{"compound": "Ca2(Se2O5)(SeO3)", "space_group": "P-1", "method": "r2SCAN shifted to the HSE06 gap", "threshold energy for direct absorption of 1 per micrometer [eV]": 5.04, "theoretical excess of the optical onset over the energy gap [eV]": 0.11, "threshold energy for direct absorption of 10 per micrometer [eV]": 5.10, "α at 589 nm (direct transitions only) [per μm]": 0.00, "ideal solar cell efficiency η (thickness L = 0.5 μm, direct absorption) [%]": 0.0}
{"compound": "C12H6Li2O4", "space_group": "P21/c", "system": "N-on-O substitution (N(O)), Wyckoff 4e, x = 0.08, y = 0.04, z = 0.69", "method": "r2SCAN+rVV10 with HSE06 band edges", "ε(0/-) − Ev [eV]": 2.68, "Ec − ε(0/-) [eV]": 0.58}